DFT results

Crystal & Symmetry & Theory & Remark & E$_{a}$(H$_{2}$O(g) dissociative adsorption, r2SCAN) [eV] \\
\hline
(0001)-oriented hexagonal C$_{4}$SiTi$_{6}$ surface & P6$_{3}$/mmc & the study of a molecule's splitting in DFT (r2SCAN, on a path from the gas that only a learned potential relaxed) & on (0001) & 0.00 \\